Computed values

Crystal & Symmetry & Case & Functional & Remark & Result \\
\hline
Na2PdF4 & P21/c & electrons & r²SCAN with spin–orbit coupling & The undoped crystal's own electrons and holes change the coefficient by 10 μV/K or more up to 10¹⁸ per cm³ at 900 K, and the second set's often at heavier doping and lower temperature too. Those values hang on the gap, and on giving electrons and holes the same relaxation time. r2SCAN usually makes a gap too narrow. HSE06 gives these bands a gap of 3.62 eV; The electrons are so heavy that they may hop rather than move in bands, which the calculation assumes & maximum power factor per unit relaxation time (PF/τ) at 300 K 11 ×10¹⁰ W/(m K² s); maximum power factor per unit relaxation time (PF/τ) at 600 K 8.2 ×10¹⁰ W/(m K² s); maximum power factor per unit relaxation time (PF/τ) at 900 K 6.1 ×10¹⁰ W/(m K² s) \\
AgHg2AlS4 & I-42m & holes & r²SCAN with spin–orbit coupling & The undoped crystal's own electrons and holes change the coefficient by 10 μV/K or more up to 10¹⁹ per cm³ at 900 K, and the second set's often at heavier doping and lower temperature too. Those values, of which some even have their sign reversed, hang on the gap, and on giving electrons and holes the same relaxation time. r2SCAN usually makes a gap too narrow. HSE06 gives these bands a gap of 1.55 eV & maximum power factor per unit relaxation time (PF/τ) at 300 K 27 ×10¹⁰ W/(m K² s); maximum power factor per unit relaxation time (PF/τ) at 600 K 45 ×10¹⁰ W/(m K² s); maximum power factor per unit relaxation time (PF/τ) at 900 K 53 ×10¹⁰ W/(m K² s) \\
triclinic BaSbSe$_2$F & P$\bar{1}$, triclinic & electrons & HSE06 with spin–orbit coupling & - & maximum power factor per unit relaxation time (PF/τ) at 300 K 7.7 ×10¹⁰ W/(m K² s); maximum power factor per unit relaxation time (PF/τ) at 600 K 25 ×10¹⁰ W/(m K² s); maximum power factor per unit relaxation time (PF/τ) at 900 K 46 ×10¹⁰ W/(m K² s) \\
triclinic Sc(NH$_3$)Cl$_3$ & P$\bar{1}$, triclinic & electrons & r²SCAN with spin–orbit coupling & The electrons are so heavy that they may hop rather than move in bands, which the calculation assumes & maximum power factor per unit relaxation time (PF/τ) at 300 K 5.7 ×10¹⁰ W/(m K² s); maximum power factor per unit relaxation time (PF/τ) at 600 K 5.5 ×10¹⁰ W/(m K² s); maximum power factor per unit relaxation time (PF/τ) at 900 K 5.5 ×10¹⁰ W/(m K² s) \\
rhombohedral WTe$_2$ (tungsten(IV) telluride) & R3m, rhombohedral & electrons & r²SCAN with spin–orbit coupling & The undoped crystal's own electrons and holes change the coefficient by 10 μV/K or more up to 10¹⁹ per cm³ at 900 K, and the second set's often at heavier doping and lower temperature too. Those values hang on the gap, and on giving electrons and holes the same relaxation time. r2SCAN usually makes a gap too narrow. HSE06 gives these bands a gap of 0.96 eV & maximum power factor per unit relaxation time (PF/τ) at 300 K 21 ×10¹⁰ W/(m K² s); maximum power factor per unit relaxation time (PF/τ) at 600 K 54 ×10¹⁰ W/(m K² s); maximum power factor per unit relaxation time (PF/τ) at 900 K 84 ×10¹⁰ W/(m K² s) \\
monoclinic AlPO$_4$ (aluminium orthophosphate) & P2$_1$, monoclinic & holes & r²SCAN with spin–orbit coupling & - & maximum power factor per unit relaxation time (PF/τ) at 300 K 13 ×10¹⁰ W/(m K² s); maximum power factor per unit relaxation time (PF/τ) at 600 K 25 ×10¹⁰ W/(m K² s); maximum power factor per unit relaxation time (PF/τ) at 900 K 28 ×10¹⁰ W/(m K² s) \\
Bi2Se3 & C2/m & electrons & r²SCAN with spin–orbit coupling & The undoped crystal's own electrons and holes change the coefficient by 10 μV/K or more up to 10¹⁸ per cm³ at 600 K and up to 10¹⁹ at 900 K, and the second set's often at heavier doping and lower temperature too. Those values hang on the gap, and on giving electrons and holes the same relaxation time. r2SCAN usually makes a gap too narrow. HSE06 gives these bands a gap of 0.57 eV & maximum power factor per unit relaxation time (PF/τ) at 300 K 3.8 ×10¹⁰ W/(m K² s); maximum power factor per unit relaxation time (PF/τ) at 600 K 11 ×10¹⁰ W/(m K² s); maximum power factor per unit relaxation time (PF/τ) at 900 K 17 ×10¹⁰ W/(m K² s) \\
titanite (calcium titanosilicate) & C2/c, monoclinic & electrons & HSE06 with spin–orbit coupling & - & maximum power factor per unit relaxation time (PF/τ) at 300 K 22 ×10¹⁰ W/(m K² s); maximum power factor per unit relaxation time (PF/τ) at 600 K 51 ×10¹⁰ W/(m K² s); maximum power factor per unit relaxation time (PF/τ) at 900 K 65 ×10¹⁰ W/(m K² s) \\
monoclinic Ca$_6$Te$_5$Se & C2/m, monoclinic & holes & HSE06 with spin–orbit coupling & - & maximum power factor per unit relaxation time (PF/τ) at 300 K 5.0 ×10¹⁰ W/(m K² s); maximum power factor per unit relaxation time (PF/τ) at 600 K 14 ×10¹⁰ W/(m K² s); maximum power factor per unit relaxation time (PF/τ) at 900 K 23 ×10¹⁰ W/(m K² s) \\
Cu3VSe4 & P-43m & electrons & r²SCAN with spin–orbit coupling & The undoped crystal's own electrons and holes change the coefficient by 10 μV/K or more up to 10¹⁹ per cm³ at 900 K, and the second set's often at heavier doping and lower temperature too. Those values, of which some even have their sign reversed, hang on the gap, and on giving electrons and holes the same relaxation time. r2SCAN usually makes a gap too narrow. HSE06 gives these bands a gap of 1.69 eV & maximum power factor per unit relaxation time (PF/τ) at 300 K 15 ×10¹⁰ W/(m K² s); maximum power factor per unit relaxation time (PF/τ) at 600 K 28 ×10¹⁰ W/(m K² s); maximum power factor per unit relaxation time (PF/τ) at 900 K 34 ×10¹⁰ W/(m K² s) \\
monoclinic Ca$_2$Sb$_2$S$_5$ & P2$_1$/c, monoclinic & holes & r²SCAN with spin–orbit coupling & - & maximum power factor per unit relaxation time (PF/τ) at 300 K 7.9 ×10¹⁰ W/(m K² s); maximum power factor per unit relaxation time (PF/τ) at 600 K 18 ×10¹⁰ W/(m K² s); maximum power factor per unit relaxation time (PF/τ) at 900 K 26 ×10¹⁰ W/(m K² s) \\
tetragonal Tl$_3$BiCl$_6$ & P4$_2$/m, tetragonal & electrons & HSE06 with spin–orbit coupling & - & maximum power factor per unit relaxation time (PF/τ) at 300 K 5.4 ×10¹⁰ W/(m K² s); maximum power factor per unit relaxation time (PF/τ) at 600 K 11 ×10¹⁰ W/(m K² s); maximum power factor per unit relaxation time (PF/τ) at 900 K 15 ×10¹⁰ W/(m K² s) \\
monoclinic In(TeO$_3$)F & P2$_1$/c, monoclinic & holes & HSE06 with spin–orbit coupling & - & maximum power factor per unit relaxation time (PF/τ) at 300 K 6.5 ×10¹⁰ W/(m K² s); maximum power factor per unit relaxation time (PF/τ) at 600 K 12 ×10¹⁰ W/(m K² s); maximum power factor per unit relaxation time (PF/τ) at 900 K 15 ×10¹⁰ W/(m K² s) \\
rhombohedral InAlO$_3$ & R$\bar{3}$, rhombohedral & holes & r²SCAN with spin–orbit coupling & - & maximum power factor per unit relaxation time (PF/τ) at 300 K 28 ×10¹⁰ W/(m K² s); maximum power factor per unit relaxation time (PF/τ) at 600 K 51 ×10¹⁰ W/(m K² s); maximum power factor per unit relaxation time (PF/τ) at 900 K 61 ×10¹⁰ W/(m K² s) \\
trigonal MgZnSnF$_6$ & P312, trigonal & electrons & r²SCAN with spin–orbit coupling & - & max. power factor/τ (Seebeck magnitude ≥ 100 μV/K, T = 300 K) 3.3 ×10¹⁰ W/(m K² s); max. power factor/τ (Seebeck magnitude ≥ 100 μV/K, T = 600 K) 20 ×10¹⁰ W/(m K² s) \\
monoclinic In$_2$Te$_3$ (indium sesquitelluride) & Cc, monoclinic & electrons & HSE06 with spin–orbit coupling & - & maximum power factor per unit relaxation time (PF/τ) at 300 K 14 ×10¹⁰ W/(m K² s); maximum power factor per unit relaxation time (PF/τ) at 600 K 36 ×10¹⁰ W/(m K² s); maximum power factor per unit relaxation time (PF/τ) at 900 K 55 ×10¹⁰ W/(m K² s) \\